TaZnPtNi [I-4m2, no. 119] by r²SCAN -> volume of the unit cell (8 atoms) 113.3 Å³
Ni2InGaO5 [P2_1/c, no. 14] by r2SCAN+U -> volume of the unit cell 360.4 Å³, number of atoms in the cell 36
β-diniobium carbide by LDA -> volume of the unit cell (Z = 3) 122.2 Å³
Ba6MgAg [I4/mmm] by HSE03 -> volume of the unit cell (16 atoms) 845.4 Å³, volume per atom 52.84 Å³
W2MnB4 [Immm, no. 71] by r²SCAN -> volume of the unit cell 132.7 Å³, number of formula units Z 2, volume per atom 9.480 Å³
Ga2Ti4N3 [R-3m, no. 166] by r²SCAN -> volume of the unit cell (hexagonal axes) 325.1 Å³, number of atoms in the cell 27, volume per atom 12.04 Å³
Mg2Ni3O5 [C2/m, no. 12] by r²SCAN -> volume of the unit cell (20 atoms) 182.4 Å³
NdCo2Al [R-3m, no. 166] by r²SCAN -> volume of the unit cell (hexagonal axes, Z = 9) 597.6 Å³